DFT results

CoAs2Te2O10 (space group P-1) was studied in r²SCAN+U, where its mean Co Bader volume equals 9.2 Å^3, its mean As Bader volume equals 6.0 Å^3, its mean Te Bader volume equals 14.7 Å^3 and its mean O Bader volume equals 11.8 Å^3.

Within DFT (r2SCAN), cubic LaYRhZn (space group F-43m) is found to have a mean La Bader volume of 22.1 Å^3, a mean Y Bader volume of 16.7 Å^3, a mean Rh Bader volume of 29.7 Å^3 and a mean Zn Bader volume of 22.9 Å^3.

Within DFT (r2SCAN), rhombohedral Sr3Ag2Al7 (space group R-3m) is found to have a mean Sr Bader volume of 19.3 Å^3, a mean Ag Bader volume of 25.8 Å^3 and a mean Al Bader volume of 21.8 Å^3.

Within DFT (r2SCAN), Y4IrAl3 (space group Pmm2) is found to have a mean Y Bader volume of 18.0 Å^3, a mean Ir Bader volume of 36.4 Å^3 and a mean Al Bader volume of 27.9 Å^3.

TmRu4B4 (space group I41/acd) was studied in DFT (r2SCAN), where its mean Tm Bader volume equals 13.3 Å^3, its mean Ru Bader volume equals 14.6 Å^3 and its mean B Bader volume equals 7.8 Å^3.

orthorhombic RbBaCrF6 (space group Imma) was studied in r²SCAN+U, where its mean Rb Bader volume equals 28.6 Å^3, its mean Ba Bader volume equals 24.4 Å^3, its mean Cr Bader volume equals 7.5 Å^3 and its mean F Bader volume equals 16.3 Å^3.

Within r²SCAN+rVV10, monoclinic C12H12CdCl2N2 (space group C2/c) is found to have a mean N Bader volume of 13.9 Å^3, a mean H Bader volume of 6.6 Å^3, a mean Cd Bader volume of 16.0 Å^3, a mean C Bader volume of 9.7 Å^3 and a mean Cl Bader volume of 32.8 Å^3.

tetragonal ScAg8 (space group I4/mmm) was studied in DFT (r2SCAN), where its mean Sc Bader volume equals 11.2 Å^3 and its mean Ag Bader volume equals 18.5 Å^3.

monoclinic Sc4AgAl (space group C2/m) was studied in DFT (r2SCAN), where its mean Sc Bader volume equals 15.9 Å^3, its mean Ag Bader volume equals 30.1 Å^3 and its mean Al Bader volume equals 30.5 Å^3.

Within r²SCAN+rVV10, monoclinic C14H10F2N2 (space group P2_1/c) is found to have a mean C Bader volume of 10.0 Å^3, a mean H Bader volume of 6.3 Å^3, a mean N Bader volume of 15.0 Å^3 and a mean F Bader volume of 16.4 Å^3.

Within DFT (r2SCAN), monoclinic Ca2Ni2Ga (space group C2/c) is found to have a mean Ca Bader volume of 14.3 Å^3, a mean Ni Bader volume of 21.5 Å^3 and a mean Ga Bader volume of 23.6 Å^3.

rhombohedral CsCo2InCl8 (space group R-3) was studied in r²SCAN+U+rVV10, where its mean Cs Bader volume equals 36.8 Å^3, its mean Co Bader volume equals 12.9 Å^3, its mean In Bader volume equals 13.6 Å^3 and its mean Cl Bader volume equals 29.7 Å^3.

orthorhombic YNiAl (space group Pnma) was studied in DFT (r2SCAN), where its mean Y Bader volume equals 15.7 Å^3, its mean Ni Bader volume equals 24.5 Å^3 and its mean Al Bader volume equals 13.8 Å^3.

Within DFT (r2SCAN), monoclinic Sr2LaIrO6 (space group P2_1/c) is found to have a mean Sr Bader volume of 16.9 Å^3, a mean La Bader volume of 17.8 Å^3, a mean Ir Bader volume of 11.3 Å^3 and a mean O Bader volume of 14.0 Å^3.

Within r²SCAN+U, monoclinic Mn2FeO4 (space group C2/m) is found to have a mean Mn Bader volume of 8.3 Å^3, a mean Fe Bader volume of 10.0 Å^3 and a mean O Bader volume of 12.6 Å^3.

Ga3Bi (space group Pm-3m) was studied in DFT (r2SCAN), where its mean Ga Bader volume equals 20.7 Å^3 and its mean Bi Bader volume equals 28.1 Å^3.